| compound | symmetry | functional | result |
|---|---|---|---|
| Ni8SbP2 | #12 | DFT (r2SCAN) | E above hull 32 meV/atom; cohesive energy (E_coh) 4.56 eV atom⁻¹; electronic density of states at the Fermi level N(EF) 0.45 per eV per atom; bare electronic specific heat coefficient γ 11.8 mJ/(mol K²); ρ 8.35 g/cc; E_form (SOC) -0.331 eV atom⁻¹ |
| TlCePdSe3 | #11 | r²SCAN+rVV10 | E above hull 102 meV/atom; cohesive energy (E_coh) 4.29 eV atom⁻¹; electronic density of states at the Fermi level N(EF) 0.27 per eV per atom; bare electronic specific heat coefficient γ 3.78 mJ/(mol K²); ρ 6.89 g/cc; E_form (SOC) -1.062 eV atom⁻¹ |
| Ti3Pd4Au2 | P-1 | DFT (r2SCAN) | E above hull 58 meV/atom; cohesive energy (E_coh) 4.73 eV atom⁻¹; electronic density of states at the Fermi level N(EF) 0.52 per eV per atom; bare electronic specific heat coefficient γ 11.07 mJ/(mol K²); ρ 11.38 g/cc; E_form (SOC) -0.596 eV atom⁻¹ |
| Ni3Cu | R-3m | DFT (r2SCAN) | E above hull 123 meV/atom; cohesive energy (E_coh) 4.34 eV atom⁻¹; electronic density of states at the Fermi level N(EF) 1.02 per eV per atom; bare electronic specific heat coefficient γ 9.64 mJ/(mol K²); ρ 9.25 g/cc |